DFT results

When Rb3AlO3 in C2/m, monoclinic is calculated with DFT-r2SCAN, the mean Bader charge (Rb) is 0.82 e, the mean Bader charge (Al) is 2.52 e and the mean Bader charge (O) is -1.66 e.
When lithium replacing calcium in K2NiF4-type dicalcium germanate is calculated with DD-RSH-CAM (remark: further charges may be stable), the transition level above valence band (+1/-1) is 1.77 eV and the transition level below conduction band (+1/-1) is 4.88 eV.
We ran DFT-HSE06 on Rb2Y2HfS6 in C2/m, monoclinic and found that its calculated band gap is 3.00 eV.
We ran r²SCAN shifted to the HSE06 gap on Ag2InAlO4 in P-3m1, trigonal and found that its refractive index at long wavelengths is 2.18, its electronic permittivity is 4.73, its refractive index at 589 nm is 2.26, its birefringence at long wavelengths is 0.063, its birefringence at 589 nm is 0.088 and its onset of direct absorption at 1 per μm is 3.87 eV.
We ran DFT-r2SCAN on La4Cu3MoO12(100) in P2_1/m, monoclinic (O-terminated, with Cu, MoO4 and 2 O beneath) and found that its surface energy is 0.73 J/m2.
When Fr2FeCl6 in Fm-3m, cubic is calculated with r²SCAN+U+rVV10, the magnetisation is 0.17 T and the spin polarisation at Fermi level is 100 %.
When C on P's site in BeZnSi2P4 in I-4 (in the growth that favours it most) is calculated with r²SCAN with HSE06 band edges, the formation energy with Fermi level at valence band top (charge 0) is 2.52 eV and the formation energy with Fermi level at valence band top (charge -1) is 2.59 eV.
When GaSe2 in Pm, monoclinic is calculated with r²SCAN+rVV10, the mean Bader charge (Ga) is 1.07 e and the mean Bader charge (Se) is -0.53 e.
When Pt2CdZn in Pmmm (on the lattice of Pt2AgZn) is calculated with HSEsol+SOC, the density of states within about 0.2 eV of the Fermi level is 0.212 states/eV per atom and the mean Fermi velocity is 11.29 10⁵ m/s.
We ran r²SCAN+U on Ba3Bi2FeO9 in P-3m1, trigonal (T = 300 K) and found that its frequency below which heat is carried in 100 nm grains (50%) is 90 cm-1 and its frequency below which heat is carried in 100 nm grains (90%) is 274 cm-1.
When C13H19NO6 in P2_1, monoclinic is calculated with r²SCAN+rVV10, the energy above hull is 204 meV/atom, the cohesive energy is 4.63 eV/atom and the density is 1.38 g/cm³.
When the (101) surface of SrPbMo2O8 in I-4 is calculated with r²SCAN+rVV10, the surface energy is 0.64 J/m2.
We ran r²SCAN+U on Sr2VO4 in P2_1/c, monoclinic and found that its bulk over shear modulus is 2.14, its longitudinal sound speed is 5.57 km/s, its transverse sound speed is 2.99 km/s, its mean sound speed is 3.34 km/s, its Debye temperature is 402 K and its minimum lattice thermal conductivity is 1.1 W/(m K).
We ran r²SCAN+U on RbK2NpCl6 in P21/c and found that its magnetic moment is 0.40 μB/atom.
We ran DFT-r2SCAN on Sc8As3PSe4 in R-3m, rhombohedral and found that its interband ε2 (3 eV) is 7.9 and its interband ε2 (5 eV) is 10.
We ran DFT-r2SCAN on Sr2AsN2 in C2/m, monoclinic and found that its bulk modulus is 33 GPa.
We ran r²SCAN+rVV10 on cubic Si(111) covered by orthorhombic BaAu2P4(011) and found that its shortest distance across is 2.23 Å.
When a dilute Ru solute in AlB2-type titanium diboride is calculated with DFT-r2SCAN, the heat of solution of Ru on Ti's site is 0.67 eV, the heat of solution of Ru on Ti's site at saturation is 1.61 eV, the change of volume by one atom of Ru on Ti's site is -0.2 Å³ and the binding energy of Ru on Ti's site with a vacancy is 0.94 eV.
When RbUO3Br in P2_1/m, monoclinic is calculated with DFT-r2SCAN, the distance to the next valence band is 0.13 eV.
We ran MACE-MPA-0+D3(BJ) (machine-learned potential) on Zn5S2SeTe2 in R3m (+1% uniaxial strain along [1-100]) (remark: without LO-TO splitting) and found that its highest zone-center phonon is 311 cm-1.
When a sheet of TeSe2 in R-3m, rhombohedral (5L) is calculated with optPBE-vdW, the surface electron affinity is 5.56 eV.
We ran r²SCAN+U on Ba2FeWO6 in Immm and found that its field gradient Vzz (Ba) is -1.08 ×10²¹ V/m², its field gradient's asymmetry (Ba) is 0.79, its quadrupole coupling size (Ba) is 6.14 MHz, its highest NQR line (Ba) is 3.37 MHz, its field gradient Vzz (Fe) is 18.7 ×10²¹ V/m² and its field gradient's asymmetry (Fe) is 0.15.
When CoCuP in F-43m, cubic (at the lattice parameters of CoCuAs) is calculated with r²SCAN+rVV10, the magnetic moment is 0.51 μB/atom.
When Sr2Pt6BP in R-3m is calculated with DFT-r2SCAN, the mean interband ε2 from 800 to 2500 nm is 41.